When CaScGe2 (No. 11) is calculated with r2SCAN meta-GGA, the magnetic moment is 0.00 μB/atom. We ran r2SCAN+rVV10 on CsKPtP2 (No. 63) and found that its magnetic moment is 0.00 μB/atom. When VB (No. 62) is calculated with DFT (PBE), the magnetic moment is 0.00 μB/atom. When KSbF4 (P4/nmm) is calculated with r2SCAN+rVV10, the magnetic moment is 0.00 μB/atom. We ran r2SCAN+rVV10 on RbIClF (No. 11) and found that its magnetic moment is 0.00 μB/atom. When LiHgReO4 (F-43m) is calculated with r2SCAN meta-GGA, the magnetic moment is 0.00 μB/atom. When CsSrF3 (No. 148) is calculated with r2SCAN meta-GGA, the magnetic moment is 0.00 μB/atom. When BaInBi (P-3m1) is calculated with r2SCAN+rVV10, the magnetic moment is 0.00 μB/atom. When Co9Ni7H4 (No. 65) is calculated with r2SCAN meta-GGA (remark: the magnetic order is undecided), the magnetic moment is 0.97 μB/atom. When Sr3SnI8 (No. 166) is calculated with r2SCAN+rVV10, the magnetic moment is 0.00 μB/atom. When Ba2ScWO6 (I4/mmm) is calculated with r2SCAN+U, the magnetic moment is 0.00 μB/atom. We ran DFT (PBE) on Cs2ZnSb4 (No. 122) and found that its magnetic moment is 0.00 μB/atom. We ran r2SCAN meta-GGA on BaSrBe4N4 (No. 97) and found that its magnetic moment is 0.00 μB/atom. When α-NaFeO2-type SrHfN2 (No. 166) is calculated with r2SCANh, the magnetic moment is 0.00 μB/atom. We ran r2SCAN+rVV10 on UAl3C3 (P63/mmc) (remark: the magnetic order is undecided) and found that its magnetic moment is 0.36 μB/atom. When TlInPo2 (No. 140) is calculated with r2SCAN+rVV10, the magnetic moment is 0.00 μB/atom. When chervetite (Pb2V2O7) is calculated with r2SCAN+rVV10, the magnetic moment is 0.00 μB/atom. When ThNi3Zn2 (No. 65) is calculated with r2SCAN meta-GGA, the magnetic moment is 0.00 μB/atom. We ran r2SCAN+rVV10 on MgMn2N2 (No. 12) and found that its magnetic moment is 0.00 μB/atom. We ran r2SCAN meta-GGA on K3OCl (No. 148) and found that its magnetic moment is 0.00 μB/atom. When BaGa6 (No. 65) is calculated with r2SCAN meta-GGA, the magnetic moment is 0.00 μB/atom. When CsVF3 (No. 194) is calculated with r2SCAN+rVV10, the magnetic moment is 0.00 μB/atom. We ran DFT (PBE) on VB4 (No. 71) and found that its magnetic moment is 0.00 μB/atom. When MgZn2-type BaMg2 is calculated with r2SCAN meta-GGA, the magnetic moment is 0.00 μB/atom.